1. tetragonal ordered SrRh2Sn1.5Ge0.5 [P-4m2]: r²SCAN DOS(EF) 0.47 per eV per atom
2. RbNb4O6 [P4/mmm]: r²SCAN bulk modulus B0 197 GPa
3. Na2Ga2SeTe3 [C2]: GGA-PBEsol lowest zone-centre optic mode frequency (negative when imaginary) 30.93 1/cm, mean high-frequency relative permittivity 6.707, directionally averaged long-wavelength refractive index 2.590
4. trigonal Mg4Ra4SbP3H4 [P3m1]: GGA-PBEsol computed band gap Eg 1.6 eV
5. orthorhombic CrYS3 [Pnma], T = 300 K: r²SCAN frequency at which the normalised accumulated lattice thermal conductivity reaches 50% 63 1/cm, frequency at which the normalised accumulated lattice thermal conductivity reaches 90% 210 1/cm
6. SrNiF6(10-10) (R-3m) grown on Rb2O(100) (Fm-3m): r2SCAN+rVV10 with HSE06 band edges valence-band offset (film minus the substrate) -2.88 eV, conduction-band offset (film minus the substrate) -1.79 eV
7. tetragonal Al8V4Sc [I4/mmm], neutral vanadium monovacancy (v_V), simulation box of 26 atoms: r2SCAN+rVV10 D(E) averaged from about 0.4 eV below to about 0.4 eV above EF 0.688 states/eV per atom
8. trigonal NbPuSrO6 [P-31c]: r²SCAN energy above the convex hull 83 meV per atom, atomisation energy per atom 6.25 eV per atom, density 6.24 g/cm^3, formation energy per atom including spin-orbit coupling -3.125 eV per atom
9. orthorhombic CuRh2Sr2 [Immm]: r²SCAN relative change in magnetic moment per unit volumetric strain, (dM/M)/(dV/V) 2.24, B 67.8 GPa
10. trigonal ordered Rb0.5Na0.5AgSe [P-3m1]: GGA-PBEsol c44 14.18 GPa, νH 0.296, polycrystalline longitudinal elastic wave velocity vl 3.192 km/s, aggregate shear-wave velocity VS 1.718 km/s, elastic Debye temperature θD 195.4 K
11. hexagonal AlPd2Sr [P6_3/mmc]: GGA-PBEsol bulk modulus B0 60 GPa
12. orthorhombic ordered PbSnS1.5Te0.5 [Amm2]: DFT-LDA lowest zone-centre optic mode frequency (negative when imaginary) -41.07 1/cm
13. tetragonal TiGdGe [I4/mmm], 155Gd Mössbauer effect: r²SCAN Gd Mössbauer isomer shift with respect to a source in SmPd3 0.43 mm/s, Gd Mössbauer quadrupole coupling constant e²qQ -0.82 mm/s, electric field gradient Vzz at Gd -1.85 ×10²¹ V/m², electric field gradient asymmetry η at the gadolinium nucleus 0.00
14. tetragonal Al3CuNd [I4mm]: r²SCAN phonon energy at 50% accumulation of the 77 K electrical resistivity 13 meV
15. triclinic (C4H6O2N2)(C4H4O4) [P-1]: r2SCAN+rVV10 energy above the convex hull 178 meV per atom, atomisation energy per atom 4.86 eV per atom, density 1.70 g/cm^3
16. hexagonal CuY8 [P-62m]: r²SCAN maximum spin moment within an atomic sphere 0.36 μ_B, splitting between spin-up and spin-down bands averaged over the top 1 eV of filled states 0.005 eV, average spin splitting in the lowest 1 eV of unoccupied states 0.008 eV, maximum spin polarisation of the current 0.0 %, energy difference E_non-AM − EAM between the most stable non-altermagnetic and altermagnetic orders 46 meV per magnetic atom